{"formula": "LaAu₂Ge₂", "sg": "P4/nmm, no. 129", "xc": "r2SCAN meta-GGA", "volume [Å3/atom]": 21.1}
{"formula": "Hf₂Pt₂InBi", "sg": "I4̄2d, no. 122", "xc": "r2SCAN meta-GGA", "average electron effective mass [m_e]": 0.74}
{"formula": "K2CdGeO4", "sg": "I-4", "xc": "r2SCAN meta-GGA", "remark": "doubtful", "hole conductivity effective mass (directional harmonic mean) [m_e]": 5.117}
{"formula": "NaInS₂(101̄4) on a Ba₂ZnBi₂(011) substrate", "xc": "r2SCAN+rVV10 with HSE06 band edges", "band offset VBM(NaInS₂) − VBM(Ba₂ZnBi₂) [eV]": -3.08, "band offset CBM(NaInS₂) − CBM(Ba₂ZnBi₂) [eV]": -0.307}
{"formula": "SiP2O7", "sg": "P21/c", "case": "at 600 K", "xc": "r2SCAN meta-GGA", "median mean free path of heat carriers [nm]": 26, "median phonon group velocity (heat-carrying modes) [km/s]": 5.0, "median relaxation time of heat-carrying phonons [ps]": 4.2}
{"formula": "CaYPdPt", "sg": "Amm2, no. 38", "xc": "r2SCAN meta-GGA", "resistivity × MFP, worst axis [×10⁻¹⁶ Ω m²]": 25.0}
{"formula": "Ge2SeS", "sg": "P21/m", "case": "(001) surface, ending in Ge over S", "xc": "r2SCAN+rVV10", "energy per unit area to cleave the crystal [meV/Å²]": 33.1, "directionally averaged tensile surface stress [N/m]": 0.0}
{"formula": "Pr₃OsO₇", "sg": "Cmcm, no. 63", "xc": "r2SCAN meta-GGA", "volume [Å3/atom]": 14.3}
{"formula": "Fe(SeO₃)F", "sg": "P2₁/c, no. 14", "xc": "r2SCAN+U", "distance to the convex hull [meV atom⁻¹]": 0.0, "calculated density [g/cm3]": 4.32}
{"formula": "SrZr4(PO4)6", "sg": "R-3", "case": "Li on Sr's site", "xc": "r2SCAN with HSE06 band edges", "remark": "further charges may be stable", "emission bandwidth at 300 K for electron capture by a center of charge 0 [eV]": 0.88}
{"formula": "C₂₆H₃₈N₄NiO₄", "sg": "P1̄, no. 2", "xc": "r2SCAN+rVV10 shifted to the HSE06 gap", "principal refractive index at 589 nm (34° from b)": 1.59, "589 nm refractive index along an indicatrix axis inclined at 35° to a": 1.88, "refractive index (589 nm, 17° from c)": 1.97}
{"formula": "Pt(111)/Ti₃SiC₂(0001)", "xc": "r2SCAN+rVV10", "work of separation per unit area [J m-2]": 6.10, "minimum interfacial distance [Å]": 2.47, "contact potential across the interface [eV]": 0.982}
{"formula": "Y₃Ir₂AgIn₃", "sg": "P31m, no. 157", "case": "Zn on the Ir site (ZnIr), 1/6 substitution", "xc": "r2SCAN meta-GGA", "mean density of states in a window of roughly ±0.4 eV centred on EF [states/eV per atom]": 0.541}
{"formula": "C18H20N2NiO4", "sg": "P-1", "xc": "r2SCAN+rVV10", "dE_g/dP [meV/GPa]": -31.7, "calculated bandgap volume deformation potential αV [eV]": 0.39, "calculated logarithmic volume derivative of the minimum direct bandgap [eV]": 0.37, "bulk modulus [GPa]": 12.4}
{"formula": "Sr2Pd2Ag", "sg": "Immm", "case": "+2.25% shear strain between [010] and [100]", "xc": "TPSS", "calculated band-gap energy [eV]": 0.00}
{"formula": "Sc₄SnN₃", "sg": "P6₃/mmc, no. 194", "case": "(0001) facet", "xc": "r2SCAN meta-GGA", "remark": "on the Sc side of (0001), next to Sc", "adsorption energy ΔE_ads of H₂ dissociated into neighboring fragments, calculated with r2SCAN [eV]": -2.46}
{"formula": "Mn₂Co₃Sn", "sg": "Cmmm, no. 65", "xc": "PBEsol+DMFT", "maximum dynamically screened moment of a d shell in the paramagnetic state [μB]": 3.398, "largest instantaneous d-electron local moment [μB]": 3.583}
{"formula": "MgMoO₄·H₂O", "sg": "P1̄, no. 2", "case": "H interstitial (Hᵢ)", "xc": "r2SCAN with HSE06 band edges", "no. of unpaired electrons for defect charge +1": 0.00, "no. of unpaired electrons for defect charge 0": 1, "no. of unpaired electrons for defect charge -1": 0.00}
{"formula": "Tl₂(C₂H₂O₄)(C₂O₄)", "sg": "P2₁/c, no. 14", "xc": "r2SCAN+SOC", "Eg (r2SCAN+SOC) [eV]": 3.10}
{"formula": "RbMnPaS3", "sg": "Cmcm", "xc": "r2SCAN+rVV10", "absolute local spin moment on Mn including SOC [μB]": 3.60, "absolute local spin moment on Pa including SOC [μB]": 0.77, "net spin magnetic moment including spin–orbit interaction [μB per formula unit]": 3.06}
{"formula": "ordered Cd₀.₅Zn₀.₅S", "sg": "R3m, no. 160", "xc": "DFT (PBEsol)", "calculated band-gap energy [eV]": 1.24}
{"formula": "Mg₃CuZn₂CdSi₂", "sg": "Amm2, no. 38", "xc": "r2SCAN meta-GGA", "mean density of states in a window of roughly ±0.4 eV centred on EF [states/eV per atom]": 0.296}
{"formula": "Ti4InN3", "sg": "P63/mmc", "xc": "MACE-MPA-0 (machine-learned potential)", "volume [Å3/atom]": 12.0}
{"formula": "Sc₃CoIn₃Ge₂", "sg": "P6̄2m, no. 189", "case": "(101̄0) facet, 12.1-Å-thick slab", "xc": "r2SCAN meta-GGA", "specific surface energy [J m-2]": 1.00}